## rhombohedral Mo<sub>6</sub>CaS<sub>8</sub> in R-3
r2SCAN+rVV10, from the Fermi surface results
mean plasma frequency: 1.60 eV

## hexagonal Y<sub>5</sub>Si<sub>3</sub>H in P6<sub>3</sub>/mcm
r2SCAN, from the Fermi surface results
mean plasma frequency: 2.15 eV

## hexagonal rhodium monotelluride in P6<sub>3</sub>/mmc
r2SCAN+rVV10, from the Fermi surface results
mean plasma frequency: 5.65 eV

## 3R-Nb<sub>2</sub>CS<sub>2</sub>
r2SCAN, from the Fermi surface results
mean plasma frequency: 3.92 eV